trigonal Bi2Sb4SeTe8 (space group P3m1), +6.75% shear, axes [1-100] and [11-20] by r²SCAN+D3(BJ) -> energy relative to the unstrained cell 12.50 meV/atom, shear stress 1.780 GPa
C40 vanadium disilicide, (11-20)-plane biaxial strain: +0.5% by CHGNet 0.3.0 (machine-learned potential) -> energy relative to the unstrained cell 0.298 meV/atom, mean in-plane stress, positive in tension 0.796 GPa
beta-GaS (space group P63/mmc), -0.75% uniaxial strain along [11-20] by CHGNet 0.3.0+D3(BJ) (machine-learned potential) -> energy relative to the unstrained cell 0.256 meV/atom, uniaxial stress, positive in tension -0.469 GPa
orthorhombic NiIr5 (space group Cmmm), (001)-plane biaxial strain: -1% by PET-OMAD-S (machine-learned potential) -> energy relative to the unstrained cell 4.709 meV/atom, mean in-plane stress, positive in tension -5.559 GPa